| crystal | space group | system | functional | result |
|---|---|---|---|---|
| K$_{2}$BiF$_{5}$ | Pnma, orthorhombic | - | r2SCAN | highest infrared-active longitudinal optical mode frequency 442 cm⁻¹ |
| ordered P$_{2}$Se$_{0.25}$S$_{0.75}$ | P1, triclinic | - | r2SCAN+D4+SOC | calculated E$_{gap}$ 0.58 eV |
| Rh$_{2}$CuV | Fm$\bar{3}$m, cubic | on the lattice of Rh2CuPb | PET-MAD-S 1.6 (machine-learned potential) | lowest optical phonon frequency at Γ (imaginary shown as negative) 91.58 cm⁻¹ |
| Cs$_{4}$OBr$_{2}$ | I4/mmm, tetragonal | - | r2SCAN+rVV10 shifted to the HSE06 gap | n$_{⊥c}$ (λ = 589 nm) 1.68; c-axis refractive index at 589 nm 1.75 |